Calculated properties

With r2SCAN+D3(BJ), we obtain for Cs2Ga2AsPO (Cm) (remark: doubtful: it includes the strain energy of another functional's geometry) an excess enthalpy over a mechanical mixture of C2/m Cs2Ga2As2O and C2/m Cs2Ga2P2O of 3.307 meV per atom.